Computed values

## interface between crystalline CuIr and a-Al2O3, interfacial oxygen 4.5 nm⁻²
DFT-r2SCAN results
remark: a learned potential made the glass; this method failed its lab check
eWF: 5.991 eV